DFT results

DFT (r2SCAN) gives F on O's site next to Mg on Ti's site in anatase TiO2 (I41/amd) a binding energy (positive if they attract) (F_O(+1) + Mg_Ti(-2) → F_O–Mg_Ti(-1)) of 0.48 eV. hybrid DFT (HSE06) gives C on Al's site next to Hf on Al's site in α-Al2O3 (R-3c) (remark: C_Al–Hf_Al(0) has rearranged away from the named sites) a binding energy (positive if they attract) (between neutral defects) of 3.73 eV. DFT (r2SCAN) gives S on C's site next to interstitial C in 4H-SiC (P63mc) (remark: S_C–C_i(-1) has rearranged away from the named sites) a binding energy (positive if they attract) (S_C(0) + C_i(-1) → S_C–C_i(-1)) of 2.23 eV. DFT (r2SCAN) predicts that the Mg-vacancy pair (Mg_B–V_B) in h-BN (P6_3/mmc, #194) (remark: Mg_B–v_B(-3) may not be converged; Mg_B–v_B can rearrange into a lower defect; v_B can rearrange into a lower defect) has a binding energy (positive if they attract) (Mg_B(-1) + v_B(-2) → Mg_B–v_B(-3)) of 0.83 eV. hybrid DFT (HSE06) gives the Sc-Si pair (Sc_Zr–Si_Zr) in m-ZrO2 (remark: some electrons of Sc_Zr–Si_Zr(-2) may be the host's own) a binding energy (positive if they attract) (Sc_Zr(-1) + Si_Zr(-1) → Sc_Zr–Si_Zr(-2)) of 0.14 eV. DFT (r2SCAN) predicts that the vacancy-H pair (V_O–H_i) in monoclinic HfO2 (P2_1/c, #14) (remark: the atom fills the vacancy) has a binding energy (positive if they attract) (v_O(0) + H_i(+1) → v_O–H_i(+1)) of 3.01 eV. hybrid DFT (HSE06) predicts that the F-Hf pair (F_O–Hf_In) in monoclinic InGaZnO4 (P2/m, #10) (an ordered alloy) has a binding energy (positive if they attract) (F_O(+1) + Hf_In(+1) → F_O–Hf_In(+2)) of -0.13 eV. hybrid DFT (HSE06) predicts that S on O's site next to a vacancy of O in beta-Ga2O3 (C2/m) (remark: S_O–v_O(+6) may not be converged; the host may rearrange around S_O–v_O(+6); S_O(+4) may not be converged; the host may rearrange around S_O(+4)) has a binding energy (positive if they attract) (S_O(+4) + v_O(+2) → S_O–v_O(+6)) of -1.87 eV.